Ba$_3$InSn$_2$O$_9$ in #164; r2SCAN; net spin moment with SOC 1.00 μB per formula unit